Compound; Symmetry; Method; Formation energy [eV atom⁻¹]
triclinic C₂₆H₂₂N₄O₂; P1̄; r2SCAN+rVV10; -0.06
orthorhombic TiVSbO₆; Pca2₁; r2SCAN+U; -2.47
MgZrCu2; Fm-3m; DFT (r2SCAN); -0.18
tetragonal In₈PbSn₂; I4/mmm; DFT (r2SCAN); 0.04